Computed values

Q: What does HSE06 give for InBiSe3 (space group R3m)?
A: The calculated energy band gap of an isolated layer is 1.72 eV.